Q: What does r²SCAN+rVV10 give for orthorhombic BaYCuTe₃ in #63?
A: The unit cell volume is 740.6 Å³ and the number of atoms in the cell is 24.

Q: What does DFT-r2SCAN give for monoclinic Cs₂KHSe₂O₈ in #12?
A: The unit-cell volume is 512.4 Å³, the number of atoms in the cell is 28 and the volume per atom is 18.30 Å³.

Q: What does DFT-HSE06 give for monoclinic Ca₂LaYAl₄Si₄ in #12?
A: The conventional cell volume is 525.5 Å³, the number of atoms in the cell is 24 and the volume per atom is 21.90 Å³.

Task: estimate the r²SCAN+rVV10 result for rhombohedral BeCN₂ in #160.
Answer: unit cell volume (hexagonal axes) 107.0 Å³ and number of atoms in the cell 12

Q: What does CHGNet 0.3.0+D3(BJ) (machine-learned potential) give for rhombohedral ScAlN₂ in #166?
A: The unit cell volume (hexagonal axes) is 230.5 Å³ and the number of atoms in the cell is 24.

Task: estimate the DFT-r2SCAN result for cubic SrTiO3 in Pm-3m.
Answer: conventional cell volume 59.97 Å³ and number of formula units Z 1

Task: estimate the SCAN result for hexagonal Fe₃GaSn₂ in #191 (remark: not the ground state).
Answer: cell volume V 100.9 Å³ and number of formula units Z 1

Q: What does PET-OMAD-S (machine-learned potential) give for triclinic In₃Ga₃NP₄As in #1?
A: The cell volume (12 atoms) is 254.6 Å³ and the volume per atom is 21.22 Å³.

Task: estimate the DFT-PBEsol result for monoclinic Sc₂Pd₄Zn₃ in #12.
Answer: unit cell volume (Z = 2) 273.4 Å³ and volume per atom 15.19 Å³

Q: What does DFT-r2SCAN give for tetragonal NaCa₂ZrF₈ in #123?
A: The volume of the unit cell is 154.2 Å³ and the number of formula units Z is 1.

Task: estimate the SevenNet-l3i5 (machine-learned potential) result for orthorhombic Ru₆Ag₆CuNi₃ in #42.
Answer: cell volume V (64 atoms) 941.6 Å³

Task: estimate the HSEsol result for AuAg2Zn in I-4m2.
Answer: volume of the unit cell 129.1 Å³ and number of atoms in the cell 8

Task: estimate the DFT-r2SCAN result for CoNiIn6 in P4/mmm (remark: doubtful).
Answer: volume of the unit cell 164.8 Å³ and number of formula units Z 1

Q: What does PBE+U give for monoclinic Sm₂VFeO₆ in #14?
A: The unit cell volume is 241.0 Å³ and the number of atoms in the cell is 20.

Task: estimate the mBEEF result for tetragonal Na₄H₈InBO₈Cl₂ in #115.
Answer: unit cell volume (24 atoms) 278.3 Å³ and volume per atom 11.59 Å³

Q: What does revPBE give for CrTiCN in R3m?
A: The cell volume (hexagonal axes, 12 atoms) is 114.6 Å³.

Q: What does DFT-PBEsol give for tetragonal MgCo₄Zn₃ in #123 (remark: doubtful: it relaxed to a cell whose proportions differ from the given one's by over 8%)?
A: The cell volume is 96.07 Å³, the number of atoms in the cell is 8 and the volume per atom is 12.01 Å³.

Task: estimate the PET-OMat-S (machine-learned potential) result for tetragonal CaCrMnP₂ in #119.
Answer: unit-cell volume (Z = 2) 157.9 Å³

Task: estimate the PET-OMAD-S (machine-learned potential) result for In4N2PAs in Pm.
Answer: unit cell volume 166.0 Å³ and number of formula units Z 1

Task: estimate the DFT-r2SCAN result for Ca8MnFe2N8 in C2/m.
Answer: unit cell volume 606.5 Å³, number of formula units Z 2 and volume per atom 15.96 Å³

Q: What does CHGNet 0.3.0 (machine-learned potential) give for rhombohedral SrSnHfZrO₆ in #160?
A: The unit-cell volume (hexagonal axes) is 444.4 Å³, the number of formula units Z is 3 and the volume per atom is 14.81 Å³.

Task: estimate the r²SCAN-L result for Sc3Bi2Se in Immm.
Answer: unit cell volume (12 atoms) 298.3 Å³ and volume per atom 24.86 Å³

Task: estimate the DFT-PBEsol result for tetragonal InAlZn₂ in #123.
Answer: cell volume 69.94 Å³ and number of atoms in the cell 4

Task: estimate the r²SCAN+rVV10 result for monoclinic RhSbTeO₆ in #4.
Answer: volume of the conventional unit cell (72 atoms) 888.5 Å³